Simulation summary

Crystal, Symmetry, Theory, Result
monoclinic NiV2O6, C2/m, r2SCAN+U, abs(CQ) for V 7.09 MHz; highest V NQR frequency 1.50 MHz
cubic Ba3Cu4Al4, I-43m, r2SCAN, abs(CQ) for Cu 14.2 MHz; highest Cu NQR frequency 7.09 MHz; EFG tensor eigenvalue Vzz for Al 0.00 ×10²¹ V/m²
triclinic C16H18ClNO, P-1, r2SCAN+rVV10, abs(CQ) for N 3.41 MHz; highest N NQR frequency 2.79 MHz; EFG tensor eigenvalue Vzz for Cl 34.6 ×10²¹ V/m²; asymmetry parameter of the electric field gradient at Cl 0.17; abs(CQ) for Cl 68.4 MHz; highest Cl NQR frequency 34.4 MHz
C6H6NNaO3S, P21/c, r2SCAN+rVV10, abs(CQ) for N 3.98 MHz; highest N NQR frequency 3.32 MHz; EFG tensor eigenvalue Vzz for S -1.44 ×10²¹ V/m²; asymmetry parameter of the electric field gradient at S 0.53; abs(CQ) for S 2.42 MHz; highest S NQR frequency 1.26 MHz
rhombohedral Li2MnGeCl6, R3, r2SCAN+U, abs(CQ) for Ge 1.74 MHz; highest Ge NQR frequency 0.289 MHz
tetragonal ZrTaMnRu, P4mm, r2SCAN, abs(CQ) for Ta 45.3 MHz; highest Ta NQR frequency 9.71 MHz; EFG tensor eigenvalue Vzz for Mn 1.16 ×10²¹ V/m²; asymmetry parameter of the electric field gradient at Mn 0.00; abs(CQ) for Mn 9.24 MHz; highest Mn NQR frequency 2.77 MHz
orthorhombic SrAg5Al2, Immm, r2SCAN, abs(CQ) for Al 6.89 MHz; highest Al NQR frequency 1.84 MHz
Li4Ba2SrP4, Immm, r2SCAN, abs(CQ) for Ba 26.6 MHz; highest Ba NQR frequency 14.2 MHz; EFG tensor eigenvalue Vzz for Sr -5.97 ×10²¹ V/m²; asymmetry parameter of the electric field gradient at Sr 0.75; abs(CQ) for Sr 44.0 MHz; highest Sr NQR frequency 7.00 MHz
SbN2Te2, C2/m, r2SCAN+rVV10, abs(CQ) for N 5.67 MHz; highest N NQR frequency 4.26 MHz; EFG tensor eigenvalue Vzz for Te 0.69 ×10²¹ V/m²; asymmetry parameter of the electric field gradient at Te 0.44
monoclinic Ba2Ir2Ga, C2/c, r2SCAN, abs(CQ) for Ga 34.6 MHz; highest Ga NQR frequency 18.7 MHz
tetragonal ZrPd6Zn, P4/mmm, r2SCAN, abs(CQ) for Zn 2.38 MHz; highest Zn NQR frequency 0.715 MHz
triclinic C19H14IN, P-1, r2SCAN+rVV10, abs(CQ) for I 1787 MHz; highest I NQR frequency 534 MHz